r²SCAN run on YFe2Si2B in P4/mmm (remark: metallic, and in good metals electrons carry most of the heat) finished: Pugh's ratio B/G = 1.78, longitudinal wave velocity = 6.84 km/s, transverse elastic wave velocity vt = 3.87 km/s, Debye sound velocity vD = 4.31 km/s, θD = 539 K, minimum lattice contribution to the thermal conductivity = 1.4 W/(m·K)
r²SCAN run on TaBe12 in I4/mmm (remark: metallic, and in good metals electrons carry most of the heat) finished: Pugh's ratio B/G = 0.92, longitudinal wave velocity = 8.94 km/s, transverse elastic wave velocity vt = 5.95 km/s, Debye sound velocity vD = 6.51 km/s, θD = 946 K, minimum lattice contribution to the thermal conductivity = 2.8 W/(m·K)
r²SCAN+rVV10 run on Ba3Se2S in Immm finished: Pugh's ratio B/G = 1.73, longitudinal wave velocity = 3.97 km/s, transverse elastic wave velocity vt = 2.27 km/s, Debye sound velocity vD = 2.52 km/s, θD = 229 K, minimum lattice contribution to the thermal conductivity = 0.44 W/(m·K)
r²SCAN run on wurtzite BeS in P63mc finished: Pugh's ratio B/G = 1.41, longitudinal wave velocity = 8.95 km/s, transverse elastic wave velocity vt = 5.41 km/s, Debye sound velocity vD = 5.98 km/s, θD = 731 K, minimum lattice contribution to the thermal conductivity = 1.9 W/(m·K)